Computed values

LaMg6In4 (P-6m2)
functional: r²SCAN
mean imaginary dielectric constant ε₂ due to interband transitions at wavelengths of 800 to 2500 nm: 54